Simulation summary

LiEuBr4 (I41/a)
functional: HSE06
calculated min. direct gap: 0.63 eV

BaIr<sub>2</sub>O<sub>6</sub> (R3)
functional: HSE06
calculated min. direct gap: 0.97 eV

Mg<sub>5</sub>(CO<sub>3</sub>)<sub>4</sub>(OH)<sub>2</sub>·4H<sub>2</sub>O (P2<sub>1</sub>/c)
functional: HSE06
calculated min. direct gap: 6.56 eV
calculated band gap with SOC: 6.54 eV

Cr<sub>2</sub>Ru<sub>2</sub>O<sub>11</sub> (P-1)
functional: r2SCAN+U+rVV10
calculated min. direct gap: 0.56 eV

PbLa<sub>2</sub>F<sub>8</sub> (C2/m)
functional: HSE06
calculated min. direct gap: 7.01 eV
calculated band gap with SOC: 6.34 eV
calculated minimum direct band gap with spin-orbit coupling: 6.34 eV

NdPaC<sub>2</sub> (R-3m)
functional: HSE06
remark: 4f levels left out
calculated min. direct gap: 0.10 eV

Na<sub>4</sub>(SeO<sub>4</sub>)<sub>2</sub>·3H<sub>2</sub>O (Fdd2)
functional: r2SCAN
calculated min. direct gap: 4.66 eV

Sr<sub>3</sub>Ga<sub>2</sub>O<sub>6</sub> (I4/mmm)
functional: HSE06
calculated min. direct gap: 3.62 eV

InICl<sub>2</sub> (C2/m)
functional: HSE06
calculated min. direct gap: 3.56 eV
calculated band gap with SOC: 3.17 eV
calculated minimum direct band gap with spin-orbit coupling: 3.36 eV

Sr<sub>2</sub>Mn(CO<sub>3</sub>)F<sub>5</sub> (P2<sub>1</sub>/c)
functional: HSE06
calculated min. direct gap: 3.44 eV

K<sub>2</sub>NpO<sub>2</sub>Br<sub>4</sub> (C2/m)
functional: r2SCAN+U
calculated min. direct gap: 1.80 eV
calculated band gap with SOC: 1.54 eV

Li<sub>2</sub>TaNbO<sub>6</sub> (R3)
functional: HSE06
calculated min. direct gap: 5.16 eV
calculated band gap with SOC: 5.05 eV
calculated minimum direct band gap with spin-orbit coupling: 5.12 eV

K<sub>4</sub>WO<sub>5</sub> (P-1)
functional: HSE06
calculated min. direct gap: 4.96 eV
calculated band gap with SOC: 4.94 eV
calculated minimum direct band gap with spin-orbit coupling: 4.96 eV

SrYBr<sub>5</sub> (P2<sub>1</sub>/m)
functional: HSE06
calculated min. direct gap: 4.17 eV
calculated band gap with SOC: 4.06 eV

zinc-blende CuCl, geometry optimized with r2SCAN
functional: B3LYP
calculated min. direct gap: 2.71 eV
observed: band gap 3.4 eV (zincblende)

MgGa<sub>2</sub>SnP<sub>4</sub> (I-4)
functional: HSE06
calculated min. direct gap: 1.78 eV
calculated band gap with SOC: 1.75 eV

Ba<sub>2</sub>EuRuO<sub>6</sub> (C2/m)
functional: r2SCAN
calculated min. direct gap: 0.51 eV

Mg<sub>3</sub>Ga<sub>2</sub>S<sub>6</sub> (R3)
functional: HSE06
calculated min. direct gap: 3.21 eV
calculated band gap with SOC: 3.21 eV

K<sub>2</sub>SiN<sub>2</sub> (Ibam)
functional: HSE06
calculated min. direct gap: 3.53 eV

SrZnCo(PO<sub>4</sub>)<sub>2</sub> (P-1)
functional: HSE06
calculated min. direct gap: 4.72 eV

Rb2EuP4O12 (I-4)
functional: r2SCAN
calculated min. direct gap: 0.75 eV

ordered Ge<sub>0.25</sub>Si<sub>0.75</sub> (P-4m2)
functional: HSE06
calculated min. direct gap: 1.20 eV
mass density: 3.14 g/cm^3
energy relative to competing phases: 10 meV atom⁻¹

K<sub>2</sub>MnS<sub>2</sub> (Ibam)
functional: HSE06
calculated min. direct gap: 3.78 eV

SrCo(PO4)2 (R-3)
functional: HSE06
calculated min. direct gap: 2.52 eV